Calculated properties

Crystal & Space group & Method & Remark & Result \\
\hline
LaCoSb₂ & P4/nmm & r²SCAN+rVV10 & - & total magnetic moment per formula unit 0.00 μB \\
LaCeCu₂Sn₂ & P3̄m1 & PBE+D3 & another spin order may be lower & magnetic moment 0.90 μB/formula unit \\
Te₁₅SeO₄₈ & R3̄ & r²SCANh & - & magnetic moment per formula unit 0.00 μB \\
BiCl₃ & Pnma & DFT-PBE & - & total spin moment per formula unit 0.00 μB \\